Calculated properties

PET-OMAD-S (machine-learned potential) run on MoSiC2 in P6_3mc (remark: without LO-TO splitting) finished: highest optical phonon frequency at Γ = 782 cm-1
PET-OMAD-S (machine-learned potential) run on Ta2Si in I4/mcm, ε_biax = +3% in the (110) plane, all other strains zero finished: E_strained − E_unstrained = 35.60 meV atom⁻¹, ⟨σ∥⟩ (tension positive) = 11.26 GPa